First-principles data

compound; space group; functional; result
Nd₃IrO₇ (neodymium iridium oxide); Pm; r²SCAN; "m_e* (DOS) 8.0 m₀; conduction-band effective DOS at room temperature 5.7e+20 per cm³; splitting between the lowest CB and the next like-spin CB 0.17 eV; m_h 3.4 m₀; effective hole mass for density of states calculations 4.1 m₀; 300 K effective density of valence-band states N_V 2.1e+20 per cm³"
Rb₂TeSe₂; Imm2; r²SCAN+rVV10; "m_e* (DOS) 0.83 m₀; conduction-band effective DOS at room temperature 1.9e+19 per cm³; ΔE to next CB 1.10 eV; m_h 1.4 m₀; effective hole mass for density of states calculations 2.5 m₀; 300 K effective density of valence-band states N_V 1e+20 per cm³"
Tl₃TaSeS₃; R3m; r²SCAN+rVV10; "m_e* (DOS) 4.1 m₀; conduction-band effective DOS at room temperature 2.1e+20 per cm³; ΔE to next CB 0.02 eV; m_h 0.84 m₀; effective hole mass for density of states calculations 2.1 m₀; 300 K effective density of valence-band states N_V 7.7e+19 per cm³"
AgBi₂S₃F; P2₁/m; r²SCAN; "m_e* (DOS) 0.63 m₀; conduction-band effective DOS at room temperature 1.3e+19 per cm³; ΔE to next CB 0.52 eV; m_h 0.70 m₀; effective hole mass for density of states calculations 2.8 m₀; 300 K effective density of valence-band states N_V 1.2e+20 per cm³"
KMgCl₃ (potassium magnesium chloride); P4/mbm; r²SCAN; "m_e* (DOS) 0.42 m₀; conduction-band effective DOS at room temperature 6.8e+18 per cm³; ΔE to next CB 1.08 eV; m_h 1.8 m₀; effective hole mass for density of states calculations 4.1 m₀; 300 K effective density of valence-band states N_V 2.1e+20 per cm³"
C24H18N4O6PdS2; P-1; r²SCAN+rVV10; "m_e* (DOS) 9.9 m₀; conduction-band effective DOS at room temperature 7.8e+20 per cm³; ΔE to next CB 0.01 eV; m_h 11 m₀; effective hole mass for density of states calculations 11 m₀; 300 K effective density of valence-band states N_V 9.8e+20 per cm³"
InSiP₃; Pnma; r²SCAN; "m_e* (DOS) 0.72 m₀; conduction-band effective DOS at room temperature 1.5e+19 per cm³; ΔE to next CB 0.00 eV; m_h 0.59 m₀; effective hole mass for density of states calculations 0.77 m₀; 300 K effective density of valence-band states N_V 1.7e+19 per cm³"
K3PrY2Te6; C2/m; r²SCAN+rVV10; "m_e* (DOS) 1.4 m₀; conduction-band effective DOS at room temperature 4e+19 per cm³; ΔE to next CB 0.22 eV; m_h 0.55 m₀; effective hole mass for density of states calculations 1.0 m₀; 300 K effective density of valence-band states N_V 2.5e+19 per cm³"
SrPtO₃ (strontium platinum oxide); Cmcm; r²SCAN; "m_e* (DOS) 4.9 m₀; conduction-band effective DOS at room temperature 2.7e+20 per cm³; ΔE to next CB 0.00 eV; m_h 2.4 m₀; effective hole mass for density of states calculations 6.6 m₀; 300 K effective density of valence-band states N_V 4.3e+20 per cm³"
K₄Na₂BiSb (potassium sodium bismuth antimonide); P-6m2; r²SCAN+rVV10; "m_e* (DOS) 0.13 m₀; conduction-band effective DOS at room temperature 1.2e+18 per cm³; ΔE to next CB 1.74 eV; m_h 1.9 m₀; effective hole mass for density of states calculations 3.5 m₀; 300 K effective density of valence-band states N_V 1.6e+20 per cm³"
Tl₂AgICl₆; C2/m; r²SCAN+rVV10; "m_e* (DOS) 1.4 m₀; conduction-band effective DOS at room temperature 4.2e+19 per cm³; ΔE to next CB 0.29 eV; m_h 0.41 m₀; effective hole mass for density of states calculations 0.84 m₀; 300 K effective density of valence-band states N_V 1.9e+19 per cm³"
C₁₀H₈N₄O₂; P2₁/c; r²SCAN+rVV10; "m_e* (DOS) 22 m₀; conduction-band effective DOS at room temperature 2.6e+21 per cm³; ΔE to next CB 0.00 eV; m_h 5.0 m₀; effective hole mass for density of states calculations 9.2 m₀; 300 K effective density of valence-band states N_V 7e+20 per cm³"
PdPt₃S₄ (palladium platinum sulfide); P4₂/m; r²SCAN; "m_e* (DOS) 0.93 m₀; conduction-band effective DOS at room temperature 2.3e+19 per cm³; ΔE to next CB 1.30 eV; m_h 0.94 m₀; effective hole mass for density of states calculations 4.6 m₀; 300 K effective density of valence-band states N_V 2.4e+20 per cm³"
Sr3Si2P4; C2/c; r²SCAN+rVV10; "m_e* (DOS) 0.60 m₀; conduction-band effective DOS at room temperature 1.2e+19 per cm³; ΔE to next CB 1.06 eV; m_h 1.5 m₀; effective hole mass for density of states calculations 2.7 m₀; 300 K effective density of valence-band states N_V 1.1e+20 per cm³"
Fr2AgCuF6; I4/mmm; r²SCAN; "m_e* (DOS) 6.6 m₀; conduction-band effective DOS at room temperature 4.3e+20 per cm³; splitting between the lowest CB and the next like-spin CB 0.14 eV; m_h 1.2 m₀; effective hole mass for density of states calculations 2.5 m₀; 300 K effective density of valence-band states N_V 1e+20 per cm³"
Sr2CuCrO3S; P4/nmm; r²SCAN; "m_e* (DOS) 4.4 m₀; conduction-band effective DOS at room temperature 2.3e+20 per cm³; splitting between the lowest CB and the next like-spin CB 0.00 eV; m_h 3.9 m₀; effective hole mass for density of states calculations 6.1 m₀; 300 K effective density of valence-band states N_V 3.8e+20 per cm³"
paradamite (Zn₂(AsO₄)(OH)); -; r²SCAN; "m_e* (DOS) 0.36 m₀; conduction-band effective DOS at room temperature 5.5e+18 per cm³; ΔE to next CB 3.37 eV; m_h 3.5 m₀; effective hole mass for density of states calculations 6.7 m₀; 300 K effective density of valence-band states N_V 4.3e+20 per cm³"
BaYCuSe₃ (barium yttrium copper selenide); Cmcm; r²SCAN+rVV10; "m_e* (DOS) 0.64 m₀; conduction-band effective DOS at room temperature 1.3e+19 per cm³; ΔE to next CB 0.47 eV; m_h 0.74 m₀; effective hole mass for density of states calculations 0.81 m₀; 300 K effective density of valence-band states N_V 1.8e+19 per cm³"
CaMgSi (calcium magnesium silicide); P-62m; r²SCAN; "m_e* (DOS) 0.21 m₀; conduction-band effective DOS at room temperature 2.4e+18 per cm³; ΔE to next CB 1.39 eV; m_h 0.26 m₀; effective hole mass for density of states calculations 0.35 m₀; 300 K effective density of valence-band states N_V 5.3e+18 per cm³"
BeSb₂O₆; P4₂/mnm; r²SCAN; "m_e* (DOS) 0.32 m₀; conduction-band effective DOS at room temperature 4.5e+18 per cm³; ΔE to next CB 2.11 eV; m_h 1.4 m₀; effective hole mass for density of states calculations 1.4 m₀; 300 K effective density of valence-band states N_V 4e+19 per cm³"
RbK₂H₃ (rubidium potassium hydride); Immm; r²SCAN; "m_e* (DOS) 1.0 m₀; conduction-band effective DOS at room temperature 2.7e+19 per cm³; ΔE to next CB 0.73 eV; m_h 1.6 m₀; effective hole mass for density of states calculations 5.6 m₀; 300 K effective density of valence-band states N_V 3.3e+20 per cm³"
C₃₂H₂₈Cl₂CuN₄; P-1; r²SCAN+rVV10; "m_e* (DOS) 11 m₀; conduction-band effective DOS at room temperature 9.3e+20 per cm³; splitting between the lowest CB and the next like-spin CB 1.66 eV; ΔE from CBM to opposite-spin CBM 1.66 eV; effective hole mass for density of states calculations 9.6 m₀; 300 K effective density of valence-band states N_V 7.5e+20 per cm³"
Cs₂LaGdO₄ (cesium lanthanum gadolinium oxide); P-3m1; r²SCAN; "m_e* (DOS) 1.3 m₀; conduction-band effective DOS at room temperature 3.6e+19 per cm³; splitting between the lowest CB and the next like-spin CB 0.05 eV; m_h 16 m₀; effective hole mass for density of states calculations 12 m₀; 300 K effective density of valence-band states N_V 1e+21 per cm³"
K₂V₃O₈ (potassium vanadium oxide); P4bm; r²SCAN+U; "m_e* (DOS) 8.7 m₀; conduction-band effective DOS at room temperature 6.5e+20 per cm³; splitting between the lowest CB and the next like-spin CB 0.00 eV; ΔE from CBM to opposite-spin CBM 0.06 eV; m_h 7.1 m₀; effective hole mass for density of states calculations 6.3 m₀"